First-principles data

With r2SCAN, we obtain for AgBiBr6Cs2 in Fm-3m, no. 225 a shear modulus of 10 GPa and a Young's modulus of 25 GPa. As measured, AgBiBr6Cs2 (Fm-3m) has a Young's modulus of 22.6 GPa. Calculations on CsHf2LaS6 in P-31m, no. 162 with r2SCAN yield a shear modulus of 11 GPa and a Young's modulus of 29 GPa. Calculations on Lu2MnO6Zn in P21/c, no. 14 with r2SCAN yield a shear modulus of 85 GPa and a Young's modulus of 223 GPa. With r2SCAN+rVV10, we obtain for Ag3LiO2 in Ibam, no. 72 a shear modulus of 22 GPa and a Young's modulus of 61 GPa. With r2SCAN, we obtain for AsSSc2 in P4/mmm, no. 123 a shear modulus of 67.4 GPa and a Young's modulus of 165 GPa. Calculations on CsCuNpSSe2 in Cmcm, no. 63 with r2SCAN yield a shear modulus of 21.9 GPa and a Young's modulus of 54 GPa. With r2SCAN, we obtain for ThB4 in P4/mbm a shear modulus of 186.4 GPa and a Young's modulus of 429 GPa. In experiments on ThB4 (P4/mbm), the Young's modulus is 148 GPa (ThB4 type). Calculations on alpha-MnS in Fm-3m, no. 225 with PBE yield a shear modulus of 41 GPa and a Young's modulus of 105 GPa. Calculations on Co2SSe3 in R-3, no. 148 with r2SCAN yield a shear modulus of 58 GPa and a Young's modulus of 146 GPa. Calculations on B4LaNi in Cmmm, no. 65 with r2SCAN yield a shear modulus of 104.2 GPa and a Young's modulus of 258 GPa. With r2SCAN, we obtain for cubic perovskite EuNbO3 a shear modulus of 82 GPa and a Young's modulus of 215 GPa. With r2SCAN, we obtain for BaO5SiSr2 in I4/mcm, no. 140 a shear modulus of 57 GPa and a Young's modulus of 143 GPa. With r2SCAN, we obtain for AgAuBi2In6 in P4mm, no. 99 a shear modulus of 14 GPa and a Young's modulus of 38 GPa. Calculations on O3U in P212121, no. 19 with r2SCAN yield a shear modulus of 49 GPa and a Young's modulus of 125 GPa. Calculations on B4Co3OsY in Pc, no. 7 (non-spin-polarized) with r2SCAN yield a shear modulus of 116 GPa and a Young's modulus of 298 GPa. With PBE, we obtain for CFe2SiSm in Cmcm, no. 63 a shear modulus of 65 GPa and a Young's modulus of 172 GPa. With r2SCAN, we obtain for Li3YBi2 in P-3m1 a shear modulus of 32 GPa and a Young's modulus of 76 GPa. With PBE, we obtain for Eu2Nb5O9 in P4/mmm a shear modulus of 84.1 GPa and a Young's modulus of 218 GPa. Calculations on AlF5Tl2 in P4/mmm, no. 123 with r2SCAN+rVV10 yield a shear modulus of 17 GPa and a Young's modulus of 45 GPa. With r2SCAN, we obtain for CoSiTi in Pnma, no. 62 a shear modulus of 106 GPa and a Young's modulus of 267 GPa. Calculations on ScVRu2 in Fm-3m with r2SCAN yield a shear modulus of 95 GPa and a Young's modulus of 247 GPa. Calculations on TeTh in Pm-3m, no. 221 with r2SCAN yield a shear modulus of 54.4 GPa and a Young's modulus of 135 GPa. With r2SCAN, we obtain for SrMg2N2 in P-3m1 a shear modulus of 77 GPa and a Young's modulus of 185 GPa. With r2SCAN, we obtain for Ir2Mg2Sn in P4/mbm, no. 127 a shear modulus of 39 GPa and a Young's modulus of 106 GPa.